Calculated properties

Formula; Symmetry; Functional; Cell volume V (12 atoms) [Å³]; Volume per atom [Å³]
PVO₄; I4̄; PET-OMat-S (machine-learned potential); 215.8; 17.99